DFT results

Pb2TeSe [R-3m, no. 166] | r2SCAN + SOC | spin-orbit-induced spin splitting in the valence band: 0.00 meV | coefficient α of the SOC-induced valence-band spin splitting: 0.00 eV Å | magnitude of the conduction-band spin splitting: 0.00 meV | conduction-band spin-splitting coefficient α: 0.00 eV Å